| Compound | Symmetry | Method | Sodium electric field gradient (V_zz) [×10²¹ V/m²] | EFG asymmetry (Na) | Absolute value of the nuclear quadrupole coupling constant of sodium [MHz] | Position of the highest-frequency peak in the sodium NQR spectrum [MHz] | Gadolinium electric field gradient (V_zz) [×10²¹ V/m²] | EFG asymmetry (Gd) |
|---|---|---|---|---|---|---|---|---|
| NaGdP2S6 | P-1 | r2SCAN | 0.72 | 0.85 | 1.82 | 1.01 | -7.27 | 0.88 |